With PBEsol+DMFT, we obtain for MnFeNi2 (11-20) [R3m] (3.7 Å thin film) a largest screened d-shell local moment in the paramagnetic phase of 3.925 Bohr magnetons and a max. d-shell μ_inst of 4.010 Bohr magnetons.
Calculations on Cu2MoCl6 [R-3] with PBEsol+DMFT yield a largest screened d-shell local moment in the paramagnetic phase of 2.114 Bohr magnetons and a max. d-shell μ_inst of 2.561 Bohr magnetons.
With PBEsol+DMFT, we obtain for VSCl [C2/m] a largest screened d-shell local moment in the paramagnetic phase of 0.975 Bohr magnetons, a max. d-shell μ_inst of 2.000 Bohr magnetons and a quasiparticle mass enhancement of 2.346.
Calculations on Mn4C [Pm-3m] (keeping the Mn4N lattice) with PBEsol+DMFT yield a largest screened d-shell local moment in the paramagnetic phase of 3.895 Bohr magnetons and a max. d-shell μ_inst of 3.989 Bohr magnetons.
With PBEsol+DMFT, we obtain for MnBO3 [R-3c] a largest screened d-shell local moment in the paramagnetic phase of 3.907 Bohr magnetons and a max. d-shell μ_inst of 3.980 Bohr magnetons.
Calculations on NiPd4In [Cmmm] (at 6 GPa) with PBEsol+DMFT yield a largest screened d-shell local moment in the paramagnetic phase of 0.710 Bohr magnetons and a max. d-shell μ_inst of 1.048 Bohr magnetons.
Calculations on TiTaO4 [I41md] with PBEsol+DMFT yield a largest screened d-shell local moment in the paramagnetic phase of 0.906 Bohr magnetons and a max. d-shell μ_inst of 1.339 Bohr magnetons.
Calculations on MnPtCo3Ni3 [Amm2] with PBEsol+DMFT yield a largest screened d-shell local moment in the paramagnetic phase of 3.272 Bohr magnetons and a max. d-shell μ_inst of 3.500 Bohr magnetons.
Calculations on Fe6PtPd [Fm-3m] (+1.5% strain along the [001] axis, no transverse cell relaxation) with PBEsol+DMFT yield a largest screened d-shell local moment in the paramagnetic phase of 2.131 Bohr magnetons and a max. d-shell μ_inst of 2.562 Bohr magnetons.
With PBEsol+DMFT, we obtain for Co6NiTa2Si2 [P3m1] a largest screened d-shell local moment in the paramagnetic phase of 0.324 Bohr magnetons, a max. d-shell μ_inst of 1.459 Bohr magnetons and a quasiparticle mass enhancement of 1.391.
Calculations on MnNi5 [Imm2] with PBEsol+DMFT (remark: not the ground state) yield a largest screened d-shell local moment in the paramagnetic phase of 3.346 Bohr magnetons and a max. d-shell μ_inst of 3.549 Bohr magnetons.
With PBEsol+DMFT, we obtain for a Cu_Ir center (site 1 of 2) in NbWIr3Co3 [Amm2] (site fraction 1/12) a largest screened d-shell local moment in the paramagnetic phase of 0.489 Bohr magnetons and a max. d-shell μ_inst of 1.719 Bohr magnetons.
With PBEsol+DMFT, we obtain for Y6CoBiSb [P-6] ((10-10) biaxial strain, ε = +2%) a largest screened d-shell local moment in the paramagnetic phase of 0.231 Bohr magnetons, a max. d-shell μ_inst of 1.498 Bohr magnetons and a quasiparticle mass enhancement of 1.063.
Calculations on Hf2TiO5 [Cmc21] (at 6 GPa) with PBEsol+DMFT yield a largest screened d-shell local moment in the paramagnetic phase of 1.859 Bohr magnetons and a max. d-shell μ_inst of 2.026 Bohr magnetons.
With PBEsol+DMFT, we obtain for ScMnNi4 [F-43m] a largest screened d-shell local moment in the paramagnetic phase of 3.786 Bohr magnetons and a max. d-shell μ_inst of 3.893 Bohr magnetons.
With PBEsol+DMFT, we obtain for MgMnCoPt [P-42m] a largest screened d-shell local moment in the paramagnetic phase of 3.700 Bohr magnetons and a max. d-shell μ_inst of 3.825 Bohr magnetons.